First-principles data

When a CsTiTa₂S₆(0001) slab (P-62m, No. 189) (slab: large) is calculated with RPBE, the adsorption energy of H by RPBE is 0.71 eV.
We ran RPBE on the (110) surface of Fe2Co2Al (I4/mmm) and found that its adsorption energy of H by RPBE is -0.41 eV, its adsorption energy of OH by RPBE is -0.39 eV and its adsorption energy of H less that of OH by RPBE is -0.02 eV.
When the (113) surface of Ti3Cu2ZnGa6 (P4/mmm) (slab: large) is calculated with RPBE, the adsorption energy of H by RPBE is -0.30 eV.
We ran RPBE on a Pt₃Te₈(10-11) slab (R-3, No. 148) (slab: large) (remark: relaxed again to a volume 8% larger than its try's) and found that its adsorption energy of H by RPBE is 0.01 eV, its adsorption energy of O by RPBE is 1.75 eV and its adsorption energy of H less that of O by RPBE is -1.74 eV.
When a Hf₂₁TlGeC₁₄Sb₁₃(0001) slab (R3, No. 146) (slab: large) is calculated with RPBE, the adsorption energy of H by RPBE is 0.16 eV, the adsorption energy of OH by RPBE is 0.36 eV and the adsorption energy of H less that of OH by RPBE is -0.20 eV.
When a Ruddlesden-Popper Ca₃Ru₂O₇(100) slab is calculated with RPBE, the adsorption energy of H by RPBE is -0.29 eV, the adsorption energy of OH by RPBE is 0.03 eV and the adsorption energy of H less that of OH by RPBE is -0.32 eV.